DFT results

HfSnSe2Te2 (P3m1, #156) / rVV10 / calculated VBM–CBM gap 0.00 eV
amorphous Si55C45 at 2.680 g/cm³ / r2SCAN+rVV10 (remark: a learned potential made the glass) / harmonic phonon specific heat at 500 K 0.990 J/g·K / harmonic phonon specific heat at 600 K 1.05 J/g·K
AuSn3Te4 (R3m, #160), 119Sn Mössbauer spectroscopy / r2SCAN+rVV10 / mean isomer shift δ with respect to CaSnO3 or SnO2 3.24 mm/s
ZnIn2GeN4 (Pc, #7), elements: metals / DFT (r2SCAN) / formation energy of the most stable exchange antisite pair 0.33 eV
D0c Pt3Al, tantalum-on-aluminum substitution (Ta_Al), 1 out of 8 / DFT (r2SCAN) / energy of substitution -0.40 eV
Li2MnSnCl6 (R3, #146) / hybrid DFT (HSE06) / maximum absolute local magnetic moment on Mn (atomic-sphere integration) 4.51 μB
CaMg30SnO32 (P4/mmm) / DFT (r2SCAN) / electric field gradient (EFG) Vzz at calcium nuclei 0.74 ×10²¹ V/m² / quadrupole asymmetry parameter for calcium 0.00 / magnitude of the Ca quadrupole coupling constant 0.734 MHz / maximum calcium nuclear quadrupole resonance (NQR) frequency 0.157 MHz / electric field gradient (EFG) Vzz at tin nuclei 1.19 ×10²¹ V/m² / quadrupole asymmetry parameter for tin 0.00
Sc6In2O (P-3m1, #164) / DFT (r2SCAN) / bulk elastic modulus 81 GPa
Mo4NbN4 (I4/m) / DFT-PBEsol / cell volume per atom 10.6 Å^3/atom
AgHg2AlTe4 (I-42m, #121) / r2SCAN+rVV10 / modulus of rigidity (G) 15 GPa / elastic modulus 40 GPa
CaSeO4 (I41/a, #88), cobalt-on-calcium substitution (Co_Ca), in equilibrium with the host's decomposition products / r2SCAN with HSE06 band edges (remark: further charges may be stable) / formation energy with the Fermi level at midgap 1.99 eV
Ag2InGaO4 (P-3m1, #164), gallium vacancy (V_Ga) / r2SCAN with HSE06 band edges (remark: further charges may be stable) / ZPL energy for electron capture by the -2 charge state 0.47 eV / lattice reorganization energy λ (e⁻ capture, initial q = -2) 0.43 eV / mean phonon energy of the q → q − 1 electron-capture transition with q = -2 47 meV / lower bound on the Huang–Rhys factor S for electron capture in charge state -2 9.2 / classical barrier for electron capture by multiphonon emission at a center of charge -2 0.00 eV
SrCu5Ge2 (Immm, #71) / DFT (r2SCAN) / CIELAB lightness 81 / a* 2 / b* value 19 / chroma C* 20
cassiterite (SnO2), (100) biaxial strain, ε = +3% / AM05 / calculated VBM–CBM gap 0.63 eV; vs experiment: SnO2 (P42/mnm): band gap 3.7 eV (n-type)
ZnInGaSe4 (I-4, #82) / r2SCAN+rVV10 and r2SCAN (remark: signs depend on the cell's orientation) / piezo coefficient d14 5.1 pC/N / piezo coefficient d15 0.8 pC/N / piezo coefficient d31 -0.3 pC/N / piezo coefficient d36 4.3 pC/N
AgCuIn2S4 (I-42m, #121), strontium-on-silver substitution (Sr_Ag) / r2SCAN with HSE06 band edges / (0/1+) level relative to the valence band maximum 1.07 eV / donor ionization energy (0/1+) 0.01 eV